* Mn$_{2}$AlSi (I4/mmm, No. 139), ferromagnetic (001) sheets with alternating magnetization: r²SCAN-L (remark: doubtful: it includes the strain energy of another functional's geometry) energy relative to the FM-initialized state 20.73 meV per Mn atom